Computed values

Sr2HfSe4 (Pbam)
functional: r2SCAN+rVV10
cell volume V (14 atoms): 390.3 Å³

Sc3Mn2IrGe3 (Amm2)
functional: DFT-PBEsol
cell volume V: 286.2 Å³
number of formula units Z: 2

Pb2ZnO2Cl2 (C2/m)
functional: r2SCAN+rVV10
cell volume V (14 atoms): 276.4 Å³
volume per atom: 19.74 Å³

NiPd2O5 (Cmcm)
functional: r2SCAN+U
cell volume V: 353.3 Å³
number of formula units Z: 4

FeNbSe4 (Cm)
functional: PBE+D3(BJ)
cell volume V (Z = 2): 235.0 Å³

In2GaAs3 (P3m1)
functional: PET-OMAD-S (machine-learned potential)
cell volume V (6 atoms): 158.6 Å³

rutile NiF2 (P42/mnm)
functional: PET-OMat-S (machine-learned potential)
cell volume V: 69.05 Å³
number of atoms in the cell: 6
volume per atom: 11.51 Å³

SrRu2O6 (P63/mcm)
functional: DFT (LDA)
cell volume V (Z = 2): 233.4 Å³